DFT results

[DFT (r2SCAN)] Pd2AuZn [I4/mmm] (remark: metallic, and in good metals electrons carry most of the heat): B/G = 4.67, speed of sound (longitudinal) = 4.01 km/s, S-wave velocity VS = 1.64 km/s, average speed of sound = 1.85 km/s, Debye temperature = 223 K, κph,min = 0.66 W/m-K
[DFT (r2SCAN)] luzonite-type InGa3N4: B/G = 1.95, speed of sound (longitudinal) = 6.87 km/s, S-wave velocity VS = 3.79 km/s, average speed of sound = 4.23 km/s, Debye temperature = 544 K, κph,min = 1.5 W/m-K
[DFT (r2SCAN)] CoInTiSe3 [P21/m]: B/G = 1.46, speed of sound (longitudinal) = 3.18 km/s, S-wave velocity VS = 1.90 km/s, average speed of sound = 2.10 km/s, Debye temperature = 221 K, κph,min = 0.48 W/m-K
[DFT (r2SCAN)] CsBC3BrF9 [P213]: B/G = 2.14, speed of sound (longitudinal) = 2.13 km/s, S-wave velocity VS = 1.14 km/s, average speed of sound = 1.28 km/s, Debye temperature = 151 K, κph,min = 0.39 W/m-K